Experiments find that Pd0.9725Ni0.0275 (zero field, at 0 K) has a Sommerfeld coefficient of 14 mJ/(mol K²).
Experiments find that Nb0.9V0.1 has a Sommerfeld coefficient of 7.4 mJ/(mol K²).
Experiments find that Cu0.83Pd0.17 (Fm-3m, disordered fcc (A1)) has a Sommerfeld coefficient of 0.74 mJ/(mol K²).
Experiment gives Rb (bcc) a Sommerfeld coefficient of 2.5 mJ/(mol K²).